Simulation summary

formula, symmetry, case, theory, remark, result
β-BaB₄O₇, -, -, DFT (r2SCAN), -, CBM effective mass 1.90 m_0
MoS₂, -, "migration of the Ar interstitial, bulk 2H, net charge 0", RPA+ on HSE06's orbitals, "r2SCAN's barrier changed by -0.35 eV from the smaller supercell to the larger, so it may not be converged in the cell's size; r2SCAN's value in the smaller cell, where this and the later corrections are taken, differs from the larger cell's by 0.34 eV; The program warned of gap_may_close; this method missed its lab check", migration barrier in the (0 0 1) plane 1.45 eV
LaAg2Ga2, I4/mmm, -, DFT (r2SCAN), -, "abs. cross section per particle volume (small sphere in water, 400–700 nm) 26 μm²/μm³; abs. cross section per particle volume (small sphere in water, 700–1350 nm) 6.0 μm²/μm³"
hexagonal Pt₂Ga, P6₃/mmc, -, DFT (r2SCAN), -, mean Bader basin volume V_Bader of Pt 17.4 Å3; mean Bader basin volume V_Bader of Ga 10.2 Å3